Computed values

IrPS (P213, cubic), point defect V_Ir, at the chemical potential limit most favorable to the defect by r2SCAN with HSE06 band edges (remark: further charges may be stable) => midgap formation energy 3.30 eV